First-principles data

PBEsol+D3 run on strontium silver sulfide (SrAg2S2) in I4/mmm finished: unit cell volume = 199.3 Å³, number of formula units Z = 2